Simulation summary

When Au2Br3ClCs6 in C2/m is calculated with r2SCAN+rVV10, the VB1–VB2 splitting is 0.00 eV.
We ran r²SCAN on Co5Ni2Pd in R3m and found that its cell length a is 2.531 angstrom, its c-axis length is 49.16 angstrom, its mass per unit volume is 9.470 g/cm^3 and its mean nearest-neighbour distance is 2.473 angstrom.
When a Dy-site vacancy (VDy) in CuDy3GeSe7 in P6_3 (growth conditions giving the lowest defect formation energy) is calculated with r2SCAN with HSE06 band edges (remark: further charges may be stable), the ΔHf (EF = E_VBM + Eg/2) is 1.61 eV.
We ran r2SCAN+rVV10 on AlAuSe2 in P4_2/m (T/K = 600) and found that its median phonon group velocity (heat-carrying modes, κ_max direction) is 2.1 km s⁻¹ and its median lifetime of heat-carrying phonons along the direction of highest thermal conductivity is 4.7 ps.